Calculated properties

Compound	Symmetry	Theory	Remark	Result
MgZn3Se4	P-43m	r2SCAN meta-GGA	-	total magnetic moment 0.00 μB/formula unit
Bi3InS6	No. 160	HSE06+D3	-	total magnetic moment 0.00 μB per formula unit
Al6Ga9Ge31Sr6Tl2	No. 146	r2SCAN meta-GGA	-	magnetic moment 0.00 μB/formula unit
IrO7V2	No. 2	r²SCAN+rVV10	-	net moment 1.0 μB/formula unit
Au2NpSi2	No. 139	HSE06 hybrid DFT	other calculations of this phase find no net moment	total spin moment per formula unit 3.96 μB
Al2Co2Y	No. 139	r2SCAN meta-GGA	-	magnetic moment 0.00 μB/formula unit
CoFeNiPt	No. 47	rev-vdW-DF2	-	magnetic moment 5.47 μB per formula unit
Fe5Li3O8	No. 1	r2SCAN meta-GGA	-	net moment per formula unit 3.00 μB
NaNbN2	R-3m	r2SCAN meta-GGA	-	magnetic moment per formula unit 0.00 μB
Hf2NiAsP	P63/mmc	r2SCAN meta-GGA	-	total magnetic moment per formula unit 0.00 μB
MgTe5Zn4	No. 82	r²SCAN+rVV10	-	total magnetic moment per formula unit 0.00 μB
mawbyite (As2Fe2H2O10Pb)	-	r²SCAN+U	-	magnetic moment 0.00 μB/formula unit
Mg2CoVO6	P21/m	r2SCAN meta-GGA	-	net magnetic moment 0.00 μB/formula unit
BaI4Rb2	No. 122	r²SCAN+rVV10	-	magnetic moment 0.00 μB/formula unit
AgHg2AlS4	I-42m	r²SCAN+rVV10	-	total magnetic moment 0.00 μB per formula unit
F4Tl2V	No. 139	r²SCAN+U	-	net moment 0.00 μB/formula unit
Bi2GeMgTe5	No. 156	r2SCAN meta-GGA	-	total magnetic moment 0.00 μB/formula unit
RbTe4Y3	No. 194	r²SCAN+rVV10	-	total magnetic moment 0.00 μB per formula unit
Ca2Mg(CO3)3	P-3c1	r²SCAN+rVV10	-	magnetic moment 0.00 μB/formula unit
CoIrNbNi	No. 47	DFT (PBE)	another spin order may be lower	net magnetic moment 0.66 μB per formula unit
H6Mg3Y5	No. 99	r2SCAN meta-GGA	-	total magnetization per formula unit 0.35 μB
Nb5Fe	P4/mmm	TASK	other calculations of this phase find no net moment	magnetic moment 0.52 μB per formula unit
AlLi5Te4	No. 11	r2SCAN meta-GGA	-	total magnetic moment per formula unit 0.00 μB
Ac3S4	I-43d	r2SCAN meta-GGA	-	net magnetic moment 0.00 μB per formula unit